First-principles data

GGA-PBEsol run on VNb4 in R-3m finished: conventional cell volume (hexagonal axes, Z = 3) = 249.9 Å³, volume per atom = 16.66 Å³
PET-OMAD-S (machine-learned potential) run on H1 Li1 O6 V2 in #146 finished: conventional cell volume (hexagonal axes) = 255.0 Å³, number of formula units Z = 3, volume per atom = 8.499 Å³